Computed values

CuInSn in P4_2/mmc was studied in WC, where its mean atomic volume equals 22 Å³ per atom.
ZrZnCuIn in F-43m was studied in PET-MAD-S 1.6 (machine-learned potential), where its mean atomic volume equals 17 Å³ per atom.
Within r2SCAN, CeCuAs2 in P4/nmm is found to have a mean atomic volume of 20 Å³ per atom.
MgZnI3Br in P1 was studied in HSE06+D3(BJ), where its mean atomic volume equals 36 Å³ per atom.